Calculations on a (001) slab of La5Sb2Te (P4/mmm) with RPBE (remark: on the La side of (001), next to La) yield an Ea(N2(g) dissociative adsorption, RPBE) of 1.32 eV. With r²SCAN with HSE06 band edges, we obtain for a Br substitutional on S in NaS2 (I-42d) (site 16e at 0.03 0.25 0.3, in the growth that favours it most) a defect formation energy at the valence band maximum (q = +1) of 0.55 eV, a defect formation energy at the valence band maximum (q = 0) of 0.65 eV and a defect formation energy at the valence band maximum (q = -1) of 2.34 eV. Calculations on Ag3PuCl8 (C2/m) with HSE06 yield a calculated spin-resolved band gap (one channel) of 3.38 eV. Calculations on Rb2AgAmBr6 (C2/m) with r²SCAN+rVV10 yield a dNN(Ag–Br) of 2.79 angstrom, a dNN(Am–Br) of 2.83 angstrom and a dNN(Rb–Br) of 3.38 angstrom.